First-principles data

## Sc$_2$(SeO$_3$)$_3$·3H$_2$O (#161)
r²SCAN+SOC results
valence-band spin splitting: 0.00 meV
conduction band spin-splitting energy: 0.00 meV

## BaTaF7 (Pa-3)
r²SCAN+SOC results
valence-band spin splitting: 0.00 meV
coefficient α of the SOC-induced valence-band spin splitting: 0.00 eV Å
conduction band spin-splitting energy: 0.00 meV
conduction-band spin-splitting constant α: 0.00 eV Å

## HgSiSe$_3$ (#2)
r²SCAN+SOC results
valence-band spin splitting: 0.00 meV
coefficient α of the SOC-induced valence-band spin splitting: 0.00 eV Å
conduction band spin-splitting energy: 0.00 meV
conduction-band spin-splitting constant α: 0.00 eV Å

## spinel MgGa2O4 (Fd-3m)
r²SCAN+SOC results
valence-band spin splitting: 0.00 meV
coefficient α of the SOC-induced valence-band spin splitting: 0.00 eV Å
conduction band spin-splitting energy: 0.00 meV
conduction-band spin-splitting constant α: 0.00 eV Å